Simulation summary

Task: estimate the r2SCAN+rVV10 result for orthorhombic rubidium pentasulfide (space group P2_12_12_1).
Answer: bulk modulus B 16 GPa